First-principles data

[r2SCAN] Pb3O4 (Pbam), +1% biaxial strain in the (001) plane: computed direct band gap = 1.897 eV
[HSE06] As2BGa2P (Imm2, orthorhombic), +3% biaxial strain in the (001) plane, other dimensions held: computed direct band gap = 1.391 eV, reciprocal of the direction-averaged inverse hole effective mass = 0.189 m₀, E_strained − E_unstrained = 20.90 meV atom⁻¹, direction-averaged in-plane stress σip (positive for tension) = 5.705 GPa
[GW (G0W0 from r2SCAN)] TeZn (P63mc, hexagonal), at 4 GPa: computed direct band gap = 2.814 eV [measured: TeZn (sphalerite, F-43m) at ambient pressure: band gap 2.25 eV (at Γ)]
[rSCAN] NbO6VZn (Cm, monoclinic), +2% uniaxial strain along [100], other dimensions held: computed direct band gap = 2.828 eV